Calculated properties

Task: estimate the r2SCAN result for a vacancy of W next to a vacancy of W in 2H-WSe2 [P63/mmc] (remark: the host may rearrange around v_W–v_W(-1)).
Answer: pairing energy for V_W[-1] + V_W[0] -> (V_W–V_W)[-1] (positive means attraction) 2.22 eV

Q: What does HSE06 give for the zinc–vacancy pair (Zn_Si–V_Si) in Si (elemental silicon)?
A: The pairing energy for Zn_Si[0] + V_Si[0] -> (Zn_Si–V_Si)[0] (positive means attraction) is 2.37 eV, the pairing energy for Zn_Si[-1] + V_Si[0] -> (Zn_Si–V_Si)[-1] (positive means attraction) is 2.02 eV and the pairing energy for Zn_Si[-2] + V_Si[0] -> (Zn_Si–V_Si)[-2] (positive means attraction) is 1.69 eV.

Task: estimate the r2SCAN result for the gallium–hydrogen complex (Ga_Sb–H_i) in GaSb (gallium(III) antimonide).
Answer: pairing energy for Ga_Sb[-2] + H_i[+1] -> (Ga_Sb–H_i)[-1] (positive means attraction) 1.37 eV

Task: estimate the HSE06 result for the carbon–tin complex (C_O–Sn_In) in bixbyite diindium trioxide [Ia-3] (remark: C_O–Sn_In(+7) has rearranged away from the named sites; C_O–Sn_In(+7) may not be converged; C_O(+6) may not be converged).
Answer: pairing energy for Fermi level at the host's own trapped hole's level (positive means attraction) -2.36 eV

Q: What does HSE06 give for the nitrogen–yttrium complex (N_O–Y_Ge) in alpha-quartz germanium(IV) oxide (remark: N_O–Y_Ge(+3) can rearrange into a lower defect; N_O–Y_Ge(+3) may not be converged; N_O–Y_Ge can rearrange into a lower defect; a lower state of N_O–Y_Ge(+3) may be missing; the host may rearrange around N_O(+2); Y_Ge can rearrange into a lower defect; the host may rearrange around Y_Ge(+1))?
A: The pairing energy for N_O[+2] + Y_Ge[+1] -> (N_O–Y_Ge)[+3] (positive means attraction) is 2.48 eV.

Q: What does r2SCAN give for the aluminum–vacancy complex (Al_Sc–V_Sc) in cubic scandium sesquioxide?
A: The pairing energy for Al_Sc[0] + V_Sc[0] -> (Al_Sc–V_Sc)[0] (positive means attraction) is 0.42 eV and the pairing energy for Al_Sc[0] + V_Sc[-3] -> (Al_Sc–V_Sc)[-3] (positive means attraction) is -0.17 eV.

Q: What does HSE06 give for the yttrium–yttrium complex (Y_Hf–Y_Zr) in ordered Hf0.5Zr0.5O2 [Pc] (ordered alloy phase) (remark: the host may rearrange around Y_Hf–Y_Zr(+1); the host may rearrange around Y_Hf(+1))?
A: The pairing energy for Y_Hf[+1] + Y_Zr[0] -> (Y_Hf–Y_Zr)[+1] (positive means attraction) is 0.62 eV.

Q: What does r2SCAN give for the arsenic–zirconium complex (As_Si–Zr_Si) in quartz (silicon(IV) oxide) [P3221] (remark: the host may rearrange around As_Si–Zr_Si(-1))?
A: The pairing energy for As_Si[-1] + Zr_Si[0] -> (As_Si–Zr_Si)[-1] (positive means attraction) is 1.02 eV.

Q: What does HSE06 give for the fluorine–oxygen complex (F_O–O_N) in sinoite (disilicon dinitride oxide) (remark: some electrons of O_N(-3) may be the host's own)?
A: The pairing energy for EF at the CBM (positive means attraction) is -0.41 eV.

Q: What does HSE06 give for the fluorine–hydrogen complex (F_i–H_i) in GaN (gallium mononitride) (remark: F_i–H_i(+2) can rearrange into a lower defect; F_i–H_i can rearrange into a lower defect; F_i can rearrange into a lower defect)?
A: The pairing energy for F_i[+1] + H_i[+1] -> (F_i–H_i)[+2] (positive means attraction) is 0.06 eV.

Q: What does HSE06 give for F on O's site next to Nb on Hf's site in monoclinic HfO2 [P21/c] (remark: some electrons of F_O–Nb_Hf(-3) may be the host's own)?
A: The pairing energy for F_O[-1] + Nb_Hf[-1] + e⁻ -> (F_O–Nb_Hf)[-3] (positive means attraction) is 0.58 eV.

Q: What does PBE0 give for the magnesium–nitrogen complex (Mg_Zr–N_O) in monoclinic zirconium(IV) oxide [P21/c] (remark: Mg_Zr–N_O(+5) has rearranged away from the named sites; Mg_Zr–N_O(+5) may not be converged)?
A: The pairing energy for Mg_Zr[0] + N_O[+5] -> (Mg_Zr–N_O)[+5] (positive means attraction) is 3.12 eV.

Task: estimate the PBE0 result for the carbon–scandium complex (C_N–Sc_Al) in AlN (aluminium nitride).
Answer: pairing energy for C_N[+3] + Sc_Al[0] -> (C_N–Sc_Al)[+3] (positive means attraction) 0.84 eV, pairing energy for C_N[0] + Sc_Al[0] -> (C_N–Sc_Al)[0] (positive means attraction) 0.43 eV and pairing energy for C_N[-1] + Sc_Al[0] -> (C_N–Sc_Al)[-1] (positive means attraction) -0.07 eV

Task: estimate the r2SCAN result for the iron–hafnium complex (Fe_Ga–Hf_Ga) in β-gallium sesquioxide.
Answer: pairing energy for Fe_Ga[0] + Hf_Ga[+1] -> (Fe_Ga–Hf_Ga)[+1] (positive means attraction) 0.06 eV and pairing energy for Fe_Ga[-1] + Hf_Ga[+1] -> (Fe_Ga–Hf_Ga)[0] (positive means attraction) 0.63 eV

Task: estimate the HSE06 result for interstitial H next to interstitial H in C [Fd-3m].
Answer: pairing energy for EF at the VBM (positive means attraction) -0.48 eV, pairing energy for EF at midgap (positive means attraction) 2.59 eV, pairing energy for EF at the CBM (positive means attraction) -0.16 eV and pairing energy for neutral defects (positive means attraction) 2.59 eV

Q: What does r2SCAN give for the oxygen–yttrium complex (O_F–Y_Ca) in CaF2 (calcium difluoride) [Fm-3m] (remark: the host may rearrange around O_F–Y_Ca(-2); the host may rearrange around Y_Ca(-1))?
A: The pairing energy for O_F[-1] + Y_Ca[-1] -> (O_F–Y_Ca)[-2] (positive means attraction) is 0.00 eV.

Task: estimate the HSE06 result for the silicon–strontium complex (Si_Al–Sr_La) in rhombohedral lanthanum aluminium oxide [R-3c].
Answer: pairing energy for neutral defects (positive means attraction) 5.25 eV

Q: What does HSE06 give for In on Cd's site next to Na on Cd's site in zinc-blende CdTe [F-43m]?
A: The pairing energy for EF at the VBM (positive means attraction) is 0.32 eV, the pairing energy for EF at midgap (positive means attraction) is 0.32 eV, the pairing energy for EF at the CBM (positive means attraction) is 0.32 eV and the pairing energy for neutral defects (positive means attraction) is 1.83 eV.

Task: estimate the PBE0 result for N on O's site next to interstitial H in hexagonal La2O3 [P-3m1] (remark: the host may rearrange around N_O–H_i(+6); N_O–H_i(+6) may not be converged; the host may rearrange around N_O(+5); N_O(+5) may not be converged).
Answer: pairing energy for N_O[+5] + H_i[+1] -> (N_O–H_i)[+6] (positive means attraction) -0.46 eV

Task: estimate the HSE06 result for the calcium–hafnium complex (Ca_Y–Hf_Y) in cubic yttrium sesquioxide.
Answer: pairing energy for Ca_Y[0] + Hf_Y[+1] -> (Ca_Y–Hf_Y)[+1] (positive means attraction) 0.17 eV, pairing energy for Ca_Y[-1] + Hf_Y[+1] -> (Ca_Y–Hf_Y)[0] (positive means attraction) 0.37 eV and pairing energy for Ca_Y[-1] + Hf_Y[0] -> (Ca_Y–Hf_Y)[-1] (positive means attraction) 0.15 eV

Q: What does HSE06 give for the nitrogen–sulfur complex (N_P–S_P) in InP (indium monophosphide)?
A: The pairing energy for N_P[0] + S_P[+1] -> (N_P–S_P)[+1] (positive means attraction) is 0.02 eV.

Task: estimate the r2SCAN result for the nitrogen–selenium complex (N_As–Se_As) in GaAs (gallium monoarsenide).
Answer: pairing energy for N_As[0] + Se_As[+1] -> (N_As–Se_As)[+1] (positive means attraction) 0.03 eV

Task: estimate the HSE06 result for the zinc–vacancy complex (Zn_Ga–V_Ga) in GaP (gallium monophosphide) (remark: the host may rearrange around Zn_Ga–v_Ga(-2); Zn_Ga–v_Ga can rearrange into a lower defect; v_Ga can rearrange into a lower defect).
Answer: pairing energy for Zn_Ga[-1] + V_Ga[-1] -> (Zn_Ga–V_Ga)[-2] (positive means attraction) -0.05 eV

Q: What does HSE06 give for the fluorine–zinc complex (F_O–Zn_Sn) in rutile tin(IV) oxide?
A: The pairing energy for EF at midgap (positive means attraction) is 1.46 eV, the pairing energy for EF at the CBM (positive means attraction) is 1.46 eV and the pairing energy for neutral defects (positive means attraction) is 3.06 eV.

Task: estimate the HSE06 result for the silicon–tellurium complex (Si_Ga–Te_As) in CuAu-I ordered In0.5Ga0.5As (ordered alloy phase).
Answer: pairing energy for EF at the VBM (positive means attraction) -0.46 eV, pairing energy for EF at midgap (positive means attraction) -0.46 eV, pairing energy for EF at the CBM (positive means attraction) -0.46 eV and pairing energy for neutral defects (positive means attraction) -0.46 eV

Task: estimate the HSE06 result for the chlorine–magnesium complex (Cl_O–Mg_Al) in α-aluminum(III) oxide.
Answer: pairing energy for EF at the VBM (positive means attraction) 1.00 eV, pairing energy for EF at midgap (positive means attraction) 0.78 eV and pairing energy for neutral defects (positive means attraction) 8.20 eV

Q: What does PBE0 give for the fluorine–phosphorus complex (F_O–P_Si) in zircon-type hafnium(IV) silicate (remark: some electrons of F_O–P_Si(-6) may be the host's own; F_O–P_Si(-6) may not be converged; the host may rearrange around F_O–P_Si(-6); the host may rearrange around F_O(-1); some electrons of P_Si(-5) may be the host's own; P_Si(-5) may not be converged)?
A: The pairing energy for F_O[-1] + P_Si[-5] -> (F_O–P_Si)[-6] (positive means attraction) is 1.41 eV.

Task: estimate the HSE06 result for the aluminum–vacancy complex (Al_Si–V_Si) in 4H-carborundum (remark: Al_Si–v_Si(-4) may not be converged; Al_Si–v_Si can rearrange into a lower defect; v_Si can rearrange into a lower defect).
Answer: pairing energy for Al_Si[-1] + V_Si[-3] -> (Al_Si–V_Si)[-4] (positive means attraction) -1.16 eV

Task: estimate the HSE06 result for the chlorine–vacancy complex (Cl_Se–V_Zn) in ZnSe (zinc monoselenide) (remark: the host may rearrange around Cl_Se–v_Zn(+1)).
Answer: pairing energy for Cl_Se[+1] + V_Zn[0] -> (Cl_Se–V_Zn)[+1] (positive means attraction) 0.74 eV

Task: estimate the PBE0 result for the lithium–vacancy complex (Li_Zn–V_Ga) in InGaZnO4 (indium gallium zinc oxide) [P2/m] (ordered alloy phase) (remark: the host may rearrange around Li_Zn–v_Ga(-1); Li_Zn–v_Ga can rearrange into a lower defect; the host may rearrange around v_Ga(0); v_Ga can rearrange into a lower defect).
Answer: pairing energy for Li_Zn[-1] + V_Ga[0] -> (Li_Zn–V_Ga)[-1] (positive means attraction) 0.49 eV

Q: What does HSE06 give for N on Te's site next to a vacancy of Zn in ZnTe [F-43m] (remark: N_Te–v_Zn can rearrange into a lower defect)?
A: The pairing energy for EF at midgap (positive means attraction) is -0.79 eV, the pairing energy for EF at the CBM (positive means attraction) is -1.21 eV and the pairing energy for neutral defects (positive means attraction) is 0.34 eV.

Q: What does HSE06 give for the silver–chlorine complex (Ag_Zn–Cl_O) in ZnO (zinc monoxide)?
A: The pairing energy for EF at the VBM (positive means attraction) is 0.14 eV, the pairing energy for EF at midgap (positive means attraction) is 0.81 eV, the pairing energy for EF at the CBM (positive means attraction) is 0.81 eV and the pairing energy for neutral defects (positive means attraction) is 2.21 eV.